First-principles data

We ran r²SCAN on iridium-193 Mössbauer spectra of hexagonal Zr3Rh2IrZn3 (P-62m) and found that its Ir Mössbauer isomer shift with respect to iridium metal is 0.94 mm/s. We ran r²SCAN on iridium-193 Mössbauer spectra of trigonal BiFeIrO6 (P-31c) and found that its Ir Mössbauer isomer shift with respect to iridium metal is -0.27 mm/s. We ran r²SCAN on iridium-193 Mössbauer spectra of tetragonal ZnIrTaO6 (P4_2nm) and found that its Ir Mössbauer isomer shift with respect to iridium metal is -0.23 mm/s. We ran r²SCAN on iridium-193 Mössbauer spectra of rhombohedral La8NiIr3Au4 (R-3m) and found that its Ir Mössbauer isomer shift with respect to iridium metal is 3.68 mm/s. We ran r²SCAN on iridium-193 Mössbauer spectra of cubic NbFeIrGa (F-43m) and found that its Ir Mössbauer isomer shift with respect to iridium metal is 0.74 mm/s. We ran r²SCAN on iridium-193 Mössbauer spectra of tetragonal HfIr2Si2 (I4/mmm) and found that its Ir Mössbauer isomer shift with respect to iridium metal is -0.13 mm/s. When iridium-193 Mössbauer spectra of monoclinic Sr3IrSb3 (C2/m) is calculated with r2SCAN+rVV10, the Ir Mössbauer isomer shift with respect to iridium metal is -0.21 mm/s. When the 193Ir Mössbauer spectrum of Ni2RuIr2 (Immm) is calculated with r²SCAN, the Ir Mössbauer isomer shift with respect to iridium metal is 0.85 mm/s. We ran r²SCAN on the 193Ir Mössbauer spectrum of MgIr3B2 (P6/mmm) and found that its Ir Mössbauer isomer shift with respect to iridium metal is -0.38 mm/s. When iridium-193 Mössbauer spectra of hexagonal BaIrO3 (barium iridate) (P6_3mc) is calculated with r²SCAN, the Ir Mössbauer isomer shift with respect to iridium metal is -0.84 mm/s. We ran r²SCAN on iridium-193 Mössbauer spectra of orthorhombic ScRhIr2B2 (Cmmm) and found that its Ir Mössbauer isomer shift with respect to iridium metal is -0.07 mm/s. When iridium-193 Mössbauer spectra of orthorhombic TbIrGe2 (Immm) is calculated with r²SCAN, the Ir Mössbauer isomer shift with respect to iridium metal is 0.18 mm/s. We ran r²SCAN on the 193Ir Mössbauer spectrum of Ir2Zn3 (C2/m) and found that its Ir Mössbauer isomer shift with respect to iridium metal is -0.34 mm/s. We ran r²SCAN on the 193Ir Mössbauer spectrum of Ba2IrO4 (P4/mmm) and found that its Ir Mössbauer isomer shift with respect to iridium metal is 1.80 mm/s. We ran r²SCAN on iridium-193 Mössbauer spectra of tetragonal YIrGa5 (P4/mmm) and found that its Ir Mössbauer isomer shift with respect to iridium metal is -0.03 mm/s. When iridium-193 Mössbauer spectra of tetragonal YScIr2 (P4/mmm) is calculated with r²SCAN, the Ir Mössbauer isomer shift with respect to iridium metal is 1.23 mm/s. We ran r²SCAN on iridium-193 Mössbauer spectra of tetragonal BaMgIrAl2 (P4/mmm) and found that its Ir Mössbauer isomer shift with respect to iridium metal is 0.72 mm/s. When iridium-193 Mössbauer spectra of triclinic V2Ni5Ir2 (P-1) is calculated with r²SCAN, the Ir Mössbauer isomer shift with respect to iridium metal is 1.39 mm/s. When iridium-193 Mössbauer spectra of rhombohedral Ca2IrAl3 (R-3m) is calculated with r²SCAN, the Ir Mössbauer isomer shift with respect to iridium metal is 0.20 mm/s. When iridium-193 Mössbauer spectra of trigonal AlSnIrO6 (P-31c) is calculated with r²SCAN, the Ir Mössbauer isomer shift with respect to iridium metal is -0.23 mm/s. When iridium-193 Mössbauer spectra of rhombohedral Pt3IrS8 (R-3m) is calculated with r2SCAN+rVV10, the Ir Mössbauer isomer shift with respect to iridium metal is -0.21 mm/s.